Calculated properties

Compound & Symmetry & Method & Result \\
\hline
alpha-HgI2 & - & r2SCAN+D3(BJ) & conventional cell volume (6 atoms) 245.4 Å³ \\
Sc4PS4 & I4/m & r2SCAN & conventional cell volume 357.7 Å³; number of atoms in the cell 18 \\
PbZn2PSb & P4mm & PBE & conventional cell volume (Z = 1) 130.2 Å³; volume per atom 26.04 Å³ \\
ZrNb intermetallic & Pmm2 & PBEsol & conventional cell volume 156.5 Å³; number of formula units Z 4 \\
copper mercury gallium sulfide CuHg2GaS4 & I-4 & r2SCAN+D3(BJ)-ATM & conventional cell volume (Z = 2) 347.6 Å³; volume per atom 21.73 Å³ \\
Ga2Al2SbAs3 & Cm & PBE & conventional cell volume (16 atoms) 402.0 Å³ \\
barium manganese ruthenium oxide Ba2MnRuO6 & C2/m & HSE06 & conventional cell volume 798.0 Å³; number of atoms in the cell 60; volume per atom 13.30 Å³ \\
Zr3Co2PtAl3 intermetallic & P-62m & r2SCAN & conventional cell volume (9 atoms) 147.2 Å³; volume per atom 16.36 Å³ \\